Simulation summary

LaThMg4 (space group F-43m, no. 216), ion: H, by: interstitial | the learned potential PET-MAD (on structures that it relaxed and DFT didn't) | ML-potential diffusion barrier for interstitial H 0.33 eV | 3D migration barrier of interstitial H (machine-learning potential) 0.33 eV
face-centered cubic Hf | optB88-vdW | elastic tensor component C44 63.06 GPa | isotropically averaged Drude plasma energy 6.503 eV | orientationally averaged ρλ figure of merit 5.951 10⁻¹⁶ Ω m² | polycrystalline Poisson's ratio ν (Hill average) 0.312 | longitudinal wave speed c_L in a polycrystal 3.537 km s⁻¹ | speed of sound (shear waves, polycrystal) 1.849 km s⁻¹; vs expt.: Hf (P63/mmc): Poisson's ratio = 0.3 (97.0 wt% Hf, 2.8 wt% Zr), longitudinal speed of sound = 3671 m/s, or 3.671 km/s; Hf (hcp, P63/mmc): transverse speed of sound = 2000 m/s
Tm5Ag12In3 (space group R-3m, no. 166) | GGA-PBE | formation enthalpy -0.30 eV atom⁻¹
Sc2Ge2Te5 (space group P-3m1, no. 164) | r2SCAN+rVV10 | min. optical phonon freq. at Γ (imag. as negative) -28.95 cm-1
Sr3OsO6 (space group P21/c, no. 14) | GGA-PBE | D_calc 6.09 g/cc | decomposition energy ΔE_d (compound minus competing phases) 2 meV per atom | atomisation energy per atom 5.41 eV atom⁻¹ | DOS at E_F 0.64 per eV per atom
La2Ni3 (space group Cmce, no. 64) | r²SCAN | D_calc 7.95 g/cc | decomposition energy ΔE_d (compound minus competing phases) 3 meV per atom | atomisation energy per atom 4.63 eV atom⁻¹ | DOS at E_F 0.84 per eV per atom
LaZnSbO (space group P4/nmm) | r2SCAN+rVV10 | magnetic moment per atom 0.00 μ_B/atom
AcIrH3 (space group Pm-3m, no. 221) | r²SCAN | volume per atom 11.9 Å³ per atom